Calculated properties

r²SCAN run on B1 NbC finished: avg. on-site spring constant k of Nb = 204 N/m, avg. on-site spring constant k of C = 230 N/m